Simulation summary

Formula, Space group, Case, Method, Remark, Result
Ba2PoF8, Imm2, -, DFT (r2SCAN), -, theoretical Eg (direct) 5.60 eV; theoretical band gap with SOC 4.27 eV
CuGa5S8, No. 5, -, DFT (r2SCAN), -, elastic constant C44 43.7 GPa; elastic constant C55 19.4 GPa; elastic constant C66 44.0 GPa; elastic constant C15 0.3 GPa; elastic constant C25 0.0 GPa; elastic constant C35 -0.2 GPa
Rb6Br2Cl3F, C2/m, -, hybrid DFT (HSE06), -, theoretical energy band gap 5.76 eV
IrCu8, No. 139, -, rMS-RPBEl, -, theoretical energy band gap 0.00 eV
Ba2Cu3AgO4, C2/m, -, hybrid DFT (HSE06), -, theoretical energy band gap 2.86 eV
BaSrAlTaO6, F-43m, -, DFT (r2SCAN), -, theoretical Eg (direct) 4.14 eV
Ta2NbV, P4/mmm, -, DFT (r2SCAN), -, main component Vzz of the EFG tensor at Ta -0.46 ×10²¹ V/m²; asymmetry parameter of the electric field gradient at Ta 0.00; magnitude of the Ta quadrupole coupling constant 35.6 MHz; highest nuclear quadrupole resonance frequency of tantalum 7.63 MHz; main component Vzz of the EFG tensor at Nb -1.95 ×10²¹ V/m²; asymmetry parameter of the electric field gradient at Nb 0.00
Ba3Al3As5, No. 167, "substitutional C impurity at the As site, site 36f at 0.06 0.2 0.31", r2SCAN+rVV10 with HSE06 band edges, further charges may be stable, acceptor ionization energy (-/0) 0.33 eV; (-/0) acceptor level below the conduction band 1.62 eV
CsRbAu2 (110) surface, No. 38, 12.1 Å film, DFT (PBEsol), -, surface electron affinity χ 2.41 eV
TeAsCl, No. 186, -, rVV10, -, c13 20.53 GPa; c33 43.21 GPa; c44 15.87 GPa; ν (Hill average) 0.270
Cd2Sn2As3P, No. 5, -, r2SCAN + spin-orbit coupling, "The undoped crystal's own electrons and holes change the coefficient by 10 μV/K or more up to 10¹⁸ per cm³ at 300 K, up to 10¹⁹ at 600 K and up to 10¹⁹ at 900 K, and the second set's often at heavier doping and lower temperature too. Those values, of which some even have their sign reversed, hang on the gap, and on giving electrons and holes the same relaxation time. r2SCAN usually makes a gap too narrow. HSE06 gives these bands a gap of 0.50 eV", "undoped electrical conductivity normalised by relaxation time τ (third principal axis, 300 K) 0.032 ×10¹⁸ per Ω m s; undoped electrical conductivity normalised by relaxation time τ (third principal axis, 600 K) 0.37 ×10¹⁸ per Ω m s; undoped electrical conductivity normalised by relaxation time τ (third principal axis, 900 K) 1.0 ×10¹⁸ per Ω m s"
CaPdAl11, No. 12, -, DFT (r2SCAN), -, D(EF) 0.36 per eV per atom
Tb2Ni2Al (111) surface, No. 65, no spin, DFT (r2SCAN), -, workfunction 3.63 eV
La2NiAu2, No. 12, -, DFT (r2SCAN), -, mean atoms-in-molecules (AIM) basin volume for La 22.8 Å3; mean atoms-in-molecules (AIM) basin volume for Ni 17.8 Å3; mean atoms-in-molecules (AIM) basin volume for Au 28.9 Å3
Cs2ReBr5Cl, No. 107, -, r2SCAN+rVV10, -, theoretical energy band gap 1.79 eV
PbSnSSe, No. 160, at 1.5 GPa, DFT (r2SCAN), -, lowest zone-center optical phonon frequency (negative if imaginary) 13.16 cm^-1